Calculated properties

ZnCuSe2 in #156; r2SCAN; copper 3d density of states at the Fermi energy per eV per copper atom 0.59; zinc 3d density of states at the Fermi energy per eV per zinc atom 0.023; selenium 4p density of states at the Fermi energy per eV per selenium atom 0.58
RuV3Zr2 in #194; r2SCAN; L* 81; colour parameter a* 1; CIELAB yellow-blue coordinate b* 2; chroma in the CIE L*a*b* colour space 2
chalcopyrite AlAgS2, 300 K; r2SCAN; median mean free path of heat-carrying phonons 11 nm; κ-weighted median phonon speed 1.7 km/s; median phonon scattering time for heat-carrying modes 7.2 ps
Sn4HfS9Se in #8; rVV10; calculated energy gap 0.4 eV
Zn2PdZr in #11; r2SCAN; volume per atom 16 Å3/atom
Zr5TaRh6 in C2/m; r2SCAN; volume per atom 18 Å3/atom
In4PtCa in #63; r2SCAN; L* 85; colour parameter a* 0.00; CIELAB yellow-blue coordinate b* 3; chroma in the CIE L*a*b* colour space 3
Mn8Ca5Sr3O24 in #123; r2SCAN+U; in-plane electron effective mass m*ab 0.57 m_e; electron effective mass along [001] 0.37 m_e
GaPdMg2Ba in #123; r2SCAN; DOS at the Fermi level 0.31 per eV per atom
a-NbTaO5/gallium nitride gate stack; r2SCAN with hybrid band edges (remark: a learned potential made the glass); VBO (barrier for holes from GaN into NbTaO5) 1.21 eV
C18H14FNO2 in P-1; r2SCAN+rVV10; convex hull distance ΔE_hull 222 meV per atom; atomisation energy per atom 5.25 eV/atom; calculated density 1.46 g/cc
Bi2Y6TeSe3 in #12; r2SCAN+rVV10; Y 4d orbital occupancy per atom 2.1; Bi 6s orbital occupancy per atom 1.6; bismuth 6s band centre (filled states only, Fermi level at zero) -11.42 eV; Bi 6p orbital occupancy per atom 3.9; bismuth 6p band centre (filled states only, Fermi level at zero) -2.79 eV; Te 5s orbital occupancy per atom 1.6
NbLaBa2O6 in #12, La(Nb); r2SCAN with HSE06 band edges (remark: further charges may be stable); photoluminescence linewidth at 300 K for recombination of a conduction-band electron with the defect in charge state -1 0.44 eV
AgCu5 in R32, on the lattice of RhCu5; PBEsol; electronic density of states near the Fermi level (within about 0.2 eV) 0.320 states/eV per atom
Fe4PtNi in P6/mmm, +1% biaxial strain in the (0001) plane; PBEsol; strain perpendicular to the (0001) plane -0.352 %
La4PSbAs2 in #65; r2SCAN; volume per atom 31 Å3/atom